Q: What does r²SCAN give for La3Cu4Sb4 [Immm]?
A: The magnetic moment is 0.00 μB/formula unit.

Q: What does r²SCAN+rVV10 give for LuY3S4I4 [Cmm2]?
A: The magnetic moment is 0.00 μB/formula unit.

Q: What does r²SCAN+U give for Li2CoSiO4 [P1]?
A: The magnetic moment is 0.00 μB per formula unit.

Task: estimate the r²SCAN result for Ca3AsO [Pm-3m].
Answer: net moment 0.00 μB/formula unit

Task: estimate the HSE06 result for CoNi3 [I4/mmm].
Answer: total magnetic moment 4.34 μB per formula unit

Task: estimate the LDA result for CuInSn2O6 [Pmm2].
Answer: total spin moment per formula unit 0.00 μB

Task: estimate the r²SCAN+rVV10 result for W3Fe5 [P4/mmm] (remark: another spin order may be lower).
Answer: net magnetisation per formula unit 10.39 μ_B

Q: What does r²SCAN+U+rVV10 give for Cu15O16 [P-1]?
A: The net moment is 0.00 μB/formula unit.

Q: What does optPBE-vdW give for RuCoNi [Pmm2] (remark: another spin order may be lower)?
A: The total magnetic moment is 1.72 μB per formula unit.

Q: What does r²SCAN give for ZnGeF6 [R-3]?
A: The net moment is 0.00 μB/formula unit.

Q: What does PBE give for AgScO2 [P6_3/mmc]?
A: The net magnetic moment is 0.00 μB/formula unit.

Task: estimate the r²SCAN+rVV10 result for Hg3Te2I2 [Pmma].
Answer: total magnetic moment 0.00 μB per formula unit

Q: What does WC give for MoCoSi [F-43m] (remark: another spin order may be lower)?
A: The net magnetic moment is 0.51 μB/formula unit.

Q: What does r²SCAN give for SrUO2N [I4/mcm]?
A: The net moment per formula unit is 0.00 μB.

Q: What does r²SCAN give for ScMnRuH6 [F-43m]?
A: The total spin moment per formula unit is 4.02 μB.

Q: What does HSE06+D3 give for beta-ZrNCl?
A: The total spin moment per formula unit is 0.00 μB.